Calculations on interstitial Ni in TaRu7 in P-6m2 with r²SCAN yield a binding energy of a single interstitial Ni atom of -4.52 eV, a V(host + one Ni atom) − V(host) of 18.2 Å³ and a Δμ_tot of the cell upon incorporation of a single Ni atom of 0.00 Bohr magnetons.